First-principles data

r2SCAN gives NiRu [Pmmn] an incompressibility of 263 GPa. r2SCAN+rVV10 gives orthorhombic VOCl₃ [#62] an incompressibility of 9 GPa. r2SCAN predicts that triclinic CsCa(N₃)₃·H₂O [#2] has an incompressibility of 17 GPa. r2SCAN gives Ca4AgAl [P4/mmm] an incompressibility of 27 GPa. r2SCAN predicts that Y6PtAs2Se3 [C2/m] has an incompressibility of 76 GPa. PBEsol predicts that hexagonal Pd₃Ni₃Ge₂Si [#189] has an incompressibility of 196 GPa. r2SCAN gives trigonal Mg₄Ag₂Zn₃ [#164] an incompressibility of 63 GPa. r2SCAN+rVV10 gives La8BiSb5 [I-4] an incompressibility of 53 GPa. r2SCAN+U gives SrCu3Tc4O12 [Im-3] an incompressibility of 226 GPa. r2SCAN+U gives triclinic Ni₅(SeO₃)₄Br₂ [#2] an incompressibility of 58 GPa. r2SCAN+rVV10 predicts that triclinic LiAl(SO₃)₂·10H₂O [#1] has an incompressibility of 34 GPa. r2SCAN gives Mg6InBi [P4/mmm] an incompressibility of 44 GPa. r2SCAN+rVV10 gives tetragonal Ni₅GaTe₂ [#139] an incompressibility of 48 GPa. r2SCAN predicts that hexagonal TaPd₆Al [#194] has an incompressibility of 209 GPa. r2SCAN gives orthorhombic Ru₅RhAl₆ [#65] an incompressibility of 221 GPa. PBEsol predicts that orthorhombic TiTaB₃ [#63] has an incompressibility of 283 GPa. r2SCAN gives tetragonal Ni₄ZnAl₂Ge [#139] an incompressibility of 177 GPa. HSE06 predicts that tetragonal CsMg₄SbAs₂ [#123] has an incompressibility of 26 GPa. EAM (force field) predicts that monoclinic Ti₂W₃Ni [#5] (remark: doubtful: the cell is unstable against strain in DFT) has an incompressibility of 167 GPa. r2SCAN+rVV10 gives monoclinic BaAg₂SnSe₂S₂ [#5] an incompressibility of 38 GPa. r2SCAN+rVV10 predicts that cubic perovskite barium zirconium oxide has an incompressibility of 168 GPa. r2SCAN gives C15 LaPt₂ an incompressibility of 156 GPa. r2SCAN predicts that monoclinic TaNb₄C₄ [#12] has an incompressibility of 255 GPa. r2SCAN gives orthorhombic EuPdSn [#62] an incompressibility of 73 GPa.